DFT results

r2SCAN+rVV10 predicts that orthorhombic SiAs2 (Pbam) has a magnetic moment of 0.00 μB per formula unit. r2SCAN predicts that Co7Nb8Ge8 (F-43m) (remark: the magnetic order is undecided) has a magnetic moment of 0.83 μB per formula unit. r2SCAN+rVV10 gives Sc4TiN5 (I4/mmm) a magnetic moment of 0.00 μB per formula unit. r2SCAN gives AgZr3 (Pm-3m) a magnetic moment of 0.00 μB per formula unit. r2SCAN+rVV10 predicts that GeTeSe4 (Cm) has a magnetic moment of 0.00 μB per formula unit. r2SCAN gives Pt5Te4 (P21/c) a magnetic moment of 0.00 μB per formula unit. r2SCAN+rVV10 gives Tl2Nb2Zr2C3 (P-3m1) a magnetic moment of 0.00 μB per formula unit. r2SCAN+rVV10 predicts that Cr5Te8 (P-3m1) has a magnetic moment of 14.48 μB per formula unit. HSE06 predicts that AlSiAsTe (F-43m) has a magnetic moment of 0.00 μB per formula unit. r2SCAN gives La2GeAs (Cmcm) a magnetic moment of 0.00 μB per formula unit. r2SCAN predicts that Fe7LaO12 (Im-3) (remark: other calculations of this phase find no net moment) has a magnetic moment of 24.34 μB per formula unit. r2SCAN predicts that Ba2TiSnO6 (Fm-3m) has a magnetic moment of 0.00 μB per formula unit. r2SCAN+rVV10 predicts that La5AsS4 (C2/m) has a magnetic moment of 0.00 μB per formula unit. PBE gives ZrLi2Se3 (P63/mcm) a magnetic moment of 0.00 μB per formula unit. r2SCAN predicts that Cu2BiAgF8 (I422) has a magnetic moment of 0.00 μB per formula unit. r2SCAN gives Al3InSb4 (Pmn21) a magnetic moment of 0.00 μB per formula unit.